Calculated properties

melt-quenched amorphous ZrO2-La2O3-HfO2 (molar ratio 60.2:13.6:26.1) was studied in r2SCAN meta-GGA (remark: a learned potential made the glass), where its static dielectric constant ε_0 equals 23.322. amorphous Ta69Te31 oxide was studied in r2SCAN meta-GGA (remark: a learned potential made the glass), where its static dielectric constant ε_0 equals 19.864. Within r2SCAN meta-GGA, amorphous Al57Si33Y10 oxide (remark: a learned potential made the glass) is found to have a static dielectric constant ε_0 of 7.795. melt-quenched amorphous Al25O62.5Si12.5 was studied in r2SCAN meta-GGA (remark: a learned potential made the glass), where its static relative permittivity equals 6.50 and its optical dielectric constant equals 2.54. Within r2SCAN meta-GGA, melt-quenched amorphous Si0.85La0.15O0.59N0.89 (remark: a learned potential made the glass) is found to have a static dielectric constant ε_0 of 10.4. Within r2SCAN meta-GGA, melt-quenched amorphous Al2O3-CaO-GeO2-SiO2 (molar ratio 25.8:34:26.4:13.8) (remark: a learned potential made the glass) is found to have a static dielectric constant ε_0 of 9.046. melt-quenched amorphous S51Ge39Si10 was studied in r2SCAN meta-GGA (remark: a learned potential made the glass), where its static dielectric constant ε_0 equals 14.946. melt-quenched amorphous Si0.62Ba0.15Al0.14Ca0.09O1.34N0.24 was studied in r2SCAN meta-GGA (remark: a learned potential made the glass), where its static dielectric constant ε_0 equals 8.286. Within r2SCAN meta-GGA, melt-quenched amorphous Al0.49Si0.19La0.18Hf0.14O1.15N0.34 (remark: a learned potential made the glass) is found to have a static dielectric constant ε_0 of 14.508. Within r2SCAN meta-GGA, melt-quenched amorphous Al0.61Ba0.34Si0.05O0.56N0.53 (remark: a learned potential made the glass) is found to have a static dielectric constant ε_0 of 12.584. Within r2SCAN meta-GGA, amorphous Hf65Lu15Al12Ta8 oxide (remark: a learned potential made the glass) is found to have a static dielectric constant ε_0 of 17.625. melt-quenched amorphous Se70As16Ge14 was studied in r2SCAN meta-GGA (remark: a learned potential made the glass), where its static dielectric constant ε_0 equals 9.348.